First-principles data

Task: estimate the DFT-r2SCAN result for tetragonal CaRb2Cl2I2 in I4/mmm.
Answer: formation energy per atom -2.25 eV/atom